[PBE] CuPt4Ta2Ti3 (space group P4mm, tetragonal): volume of the conventional unit cell (10 atoms) = 156.7 Å³
[r2SCAN] Zr6Sc3C8 (space group P-3m1, trigonal): volume of the conventional unit cell (Z = 1) = 237.0 Å³
[r2SCAN] Pb6Sn3Si (space group R3m, rhombohedral): volume of the conventional unit cell (hexagonal axes) = 1128 Å³, number of formula units Z = 3
[r2SCAN] chalcopyrite ZnSiP2: volume of the conventional unit cell = 302.4 Å³, number of formula units Z = 4
[r2SCAN] SnNiMg2 (space group P63/mmc, hexagonal): volume of the conventional unit cell = 145.0 Å³, number of formula units Z = 2
[HSE06] Al11MgLaO19 (space group P63mc, hexagonal): volume of the conventional unit cell (Z = 2) = 594.6 Å³
[optB88-vdW] Pt7Si4 (space group Imm2, orthorhombic): volume of the conventional unit cell = 337.3 Å³, number of atoms in the cell = 22
[PET-OMAD-S+D3(BJ) (machine-learned potential)] ZnCdCl4 (space group C2/m, monoclinic): volume of the conventional unit cell = 258.7 Å³, number of formula units Z = 2, volume per atom = 21.56 Å³
[r2SCAN] IrLa2Si3 (space group P6/mmm, hexagonal): volume of the conventional unit cell = 260.9 Å³, number of formula units Z = 2
[HSE06] RuMo4Ti5 (space group P4/mmm, tetragonal): volume of the conventional unit cell = 152.4 Å³, number of atoms in the cell = 10, volume per atom = 15.24 Å³
[r2SCAN] ScZr3Pd12 (space group P4/mmm): volume of the conventional unit cell = 254.2 Å³, number of formula units Z = 1
[r2SCAN] MgSc3O (space group Pm, monoclinic): volume of the conventional unit cell = 199.3 Å³, number of formula units Z = 2
[PET-OMat-S (machine-learned potential)] PtCoMnNb (space group Pmmm, orthorhombic): volume of the conventional unit cell = 55.46 Å³, number of formula units Z = 1
[r2SCAN] Ga2MgGeO6 (space group R3, rhombohedral): volume of the conventional unit cell (hexagonal axes, Z = 3) = 290.3 Å³
[r2SCAN] Cd4S2SeTe (space group R3m, rhombohedral): volume of the conventional unit cell (hexagonal axes) = 684.6 Å³, number of atoms in the cell = 24
[HSE06] Rb3OI (space group Pm-3m, cubic): volume of the conventional unit cell (5 atoms) = 176.3 Å³
[rVV10] Nb2Te (space group P4/nmm, tetragonal): volume of the conventional unit cell (6 atoms) = 134.7 Å³, volume per atom = 22.44 Å³
[PBEsol] ZnMg3Te4 (space group Cm, monoclinic): volume of the conventional unit cell = 511.5 Å³, number of formula units Z = 2, volume per atom = 31.97 Å³
[r²SCAN+U] V2NaKO6 (space group C2/c, monoclinic): volume of the conventional unit cell (40 atoms) = 657.2 Å³, volume per atom = 16.43 Å³
[AM05] AgCdTi4 (space group P4/mmm, tetragonal): volume of the conventional unit cell = 102.9 Å³, number of atoms in the cell = 6
[CHGNet 0.3.0 (machine-learned potential)] Pt: volume of the conventional unit cell = 62.87 Å³, number of atoms in the cell = 4
[r²SCAN+rVV10] OsCs2ONI5 (space group I4mm, tetragonal): volume of the conventional unit cell (20 atoms) = 727.6 Å³, volume per atom = 36.38 Å³
[r2SCAN] SrSnGeO5 (space group C2/c): volume of the conventional unit cell (32 atoms) = 434.2 Å³, volume per atom = 13.57 Å³
[PET-MAD-S 1.6 (machine-learned potential)] Zr2N2S (space group P-3m1, trigonal): volume of the conventional unit cell = 72.83 Å³, number of formula units Z = 1, volume per atom = 14.57 Å³